Simulation summary

ε1-tricopper germanide (Cu3Ge) (Pmmn) | first-order quasi-harmonic phonons in HSE06 (with r2SCAN's k-mesh correction) | orientationally averaged CLTE at room temperature calculated with HSE06: 20.9 10⁻⁶/K | HSE06-calculated mean Grüneisen constant at room temperature: 2.40 | (∂P/∂T)_V at room temperature (HSE06): 7.49 MPa/K | Reuss bulk modulus B_R at room temperature (HSE06): 111.9 GPa | specific heat at constant pressure at room temperature calculated with HSE06: 100.8 J/(mol K) | V(300 K) from first-order QHA with HSE06: 13.01 Å³ per atom
Sr2NiPd4Ga3 (P-4m2) | r2SCAN meta-GGA | energy above the convex hull: 104 meV per atom | crystal binding energy relative to isolated atoms: 3.93 eV atom⁻¹ | DOS(E_F): 0.59 per eV per atom | bare electronic specific heat coefficient γ: 13.9 mJ/(mol K²) | mass density: 7.49 g/cm³
chalcopyrite BeSiN2 (I-42d) | r2SCAN meta-GGA | frequency of the lowest Γ-point optical mode (negative values denote imaginary frequencies): 457.1 cm-1 | average linear thermal expansion coefficient at room temperature: 3.086 10⁻⁶/K | mode-averaged Grüneisen parameter at room temperature: 0.870 | Cp (300 K): 50.56 J/(mol K) | S at 298.15 K: 28.156 J/(mol K)
Ag2MgAsS4 (I-4) | r2SCAN meta-GGA | energy above the convex hull: 124 meV per atom | crystal binding energy relative to isolated atoms: 3.18 eV atom⁻¹ | DOS(E_F): 0.35 per eV per atom | bare electronic specific heat coefficient γ: 6.56 mJ/(mol K²) | mass density: 3.97 g/cm³
BaCuS4Th (P21/m) | r2SCAN meta-GGA | energy above the convex hull: 24 meV per atom | crystal binding energy relative to isolated atoms: 5.17 eV atom⁻¹ | DOS(E_F): 0.10 per eV per atom | bare electronic specific heat coefficient γ: 1.54 mJ/(mol K²) | mass density: 5.65 g/cm³ | DFT+SOC formation energy: -1.787 eV atom⁻¹
Ce2Ni7P4 (Pmn21) | r2SCAN meta-GGA | energy above the convex hull: 1 meV per atom | crystal binding energy relative to isolated atoms: 5.05 eV atom⁻¹ | DOS(E_F): 0.87 per eV per atom | bare electronic specific heat coefficient γ: 26.6 mJ/(mol K²) | mass density: 7.65 g/cm³
Ca3Ag2Ga9 (Immm) | r2SCAN meta-GGA | energy above the convex hull: 1 meV per atom | crystal binding energy relative to isolated atoms: 3.11 eV atom⁻¹ | DOS(E_F): 0.17 per eV per atom | bare electronic specific heat coefficient γ: 5.6 mJ/(mol K²) | mass density: 5.94 g/cm³
NbCrN (P4/nmm), -0.5% uniaxial strain along [110] | PBEsol+DMFT | Sommerfeld coefficient: 2.994 mJ/(mol K²)
AuIr5Y6 (Immm) | r2SCAN meta-GGA | energy above the convex hull: 11 meV per atom | crystal binding energy relative to isolated atoms: 6.19 eV atom⁻¹ | DOS(E_F): 0.41 per eV per atom | bare electronic specific heat coefficient γ: 11.5 mJ/(mol K²) | mass density: 11.48 g/cm³ | DFT+SOC formation energy: -0.851 eV atom⁻¹
(0001) MoTa4 surface (R-3m), film 4.7 angstroms in thickness | PBEsol+DMFT | Sommerfeld coefficient: 17.900 mJ/(mol K²)
amorphous Al2O3-SiO2-TiO2 (25.2 mol% SiO2 and 17.3 mol% TiO2, balance Al2O3) | r2SCAN+rVV10 (remark: a learned potential made the glass) | vibrational entropy S_vib at room temperature: 1.66 k_B per atom | zero-point energy: 91.7 meV per atom
Ru2Te3 (R-3) | PBEsol+DMFT | Sommerfeld coefficient: 9.350 mJ/(mol K²)
BDyNi4 (P6/mmm) | r2SCAN meta-GGA | energy above the convex hull: 0.0 meV per atom | DOS(E_F): 0.37 per eV per atom | bare electronic specific heat coefficient γ: 5.22 mJ/(mol K²) | mass density: 9.36 g/cm³
OTi6 (P-31m) | PBEsol+DMFT | Sommerfeld coefficient: 13.580 mJ/(mol K²)
CaCuGa2Pd (I-4m2) | PBEsol+DMFT | Sommerfeld coefficient: 5.020 mJ/(mol K²)
TiVAl6 (P4/mmm) | r2SCAN meta-GGA | energy above the convex hull: 8 meV per atom | crystal binding energy relative to isolated atoms: 4.24 eV atom⁻¹ | DOS(E_F): 0.32 per eV per atom | bare electronic specific heat coefficient γ: 6.00 mJ/(mol K²) | mass density: 3.60 g/cm³
anti-CdI2-type dititanium monoxide (Ti2O) (P-3m1) | PBEsol+DMFT | Sommerfeld coefficient: 2.943 mJ/(mol K²)
MgSeO3·2H2O (P21/c) | r2SCAN meta-GGA | Cv (T = 50 K): 22 J/(mol K) | Cv (T = 100 K): 64 J/(mol K) | Cv (T = 200 K): 121 J/(mol K) | Cv (T = 298 K): 157 J/(mol K) | Cv (T = 600 K): 207 J/(mol K) | Cv (T = 1000 K): 232 J/(mol K)
N6Pu3V2 (I4/mmm) | r2SCAN meta-GGA | energy above the convex hull: 0.0 meV per atom | crystal binding energy relative to isolated atoms: 5.82 eV atom⁻¹ | DOS(E_F): 0.42 per eV per atom | bare electronic specific heat coefficient γ: 10.8 mJ/(mol K²) | mass density: 11.06 g/cm³ | DFT+SOC formation energy: -1.478 eV atom⁻¹
Ni2PtRuSi2 (P4mm) | PBEsol+DMFT | Sommerfeld coefficient: 9.588 mJ/(mol K²)
LuY2Fe9 (R-3m) | PBEsol+DMFT | Sommerfeld coefficient: 320.5 mJ/(mol K²)
BaCu3O6Sr2 (C2/m) | PBEsol+DMFT | Sommerfeld coefficient: 10.63 mJ/(mol K²)
Ba2GaGe4Mg3 (P-4m2) | r2SCAN meta-GGA | energy above the convex hull: 57 meV per atom | crystal binding energy relative to isolated atoms: 3.24 eV atom⁻¹ | DOS(E_F): 0.20 per eV per atom | bare electronic specific heat coefficient γ: 4.7 mJ/(mol K²) | mass density: 4.85 g/cm³
CaMn4Sn6 (I-42m) | r2SCAN meta-GGA | energy above the convex hull: 107 meV per atom | crystal binding energy relative to isolated atoms: 3.22 eV atom⁻¹ | DOS(E_F): 0.46 per eV per atom | bare electronic specific heat coefficient γ: 11.9 mJ/(mol K²) | mass density: 6.60 g/cm³ | DFT+SOC formation energy: -0.079 eV atom⁻¹
Pr2Tl (Pmmn) | r2SCAN meta-GGA | 50 K vibrational entropy: 38.4 J/(mol K) | 100 K vibrational entropy: 80.4 J/(mol K) | 200 K vibrational entropy: 129.3 J/(mol K) | 298 K vibrational entropy: 158.7 J/(mol K) | 600 K vibrational entropy: 210.6 J/(mol K) | 1000 K vibrational entropy: 248.7 J/(mol K)
Ag2Al2Au5 (C2/m) | r2SCAN meta-GGA | energy above the convex hull: 32 meV per atom | crystal binding energy relative to isolated atoms: 3.55 eV atom⁻¹ | DOS(E_F): 0.28 per eV per atom | bare electronic specific heat coefficient γ: 5.85 mJ/(mol K²) | mass density: 13.39 g/cm³ | DFT+SOC formation energy: -0.218 eV atom⁻¹
AgCu3O4 (Fmmm) | PBEsol+DMFT | Sommerfeld coefficient: 84.40 mJ/(mol K²)
(110) MnTa2W surface (P4/mmm), film 4.4 angstroms in thickness | PBEsol+DMFT | Sommerfeld coefficient: 24.128 mJ/(mol K²)
AlMn2Mo (Fm-3m) | PBEsol+DMFT | Sommerfeld coefficient: 37.412 mJ/(mol K²)
AuMg3Sr (P21/m) | r2SCAN meta-GGA | energy above the convex hull: 63 meV per atom | crystal binding energy relative to isolated atoms: 2.42 eV atom⁻¹ | DOS(E_F): 0.52 per eV per atom | bare electronic specific heat coefficient γ: 6.15 mJ/(mol K²) | mass density: 4.64 g/cm³ | DFT+SOC formation energy: -0.355 eV atom⁻¹
VSn3S7Se (P3m1), -2% biaxial strain in the (0001) plane | PBEsol+DMFT | Sommerfeld coefficient: 55.03 mJ/(mol K²)
Co3MoRu3Ti (P-4m2) | PBEsol+DMFT | Sommerfeld coefficient: 28.208 mJ/(mol K²)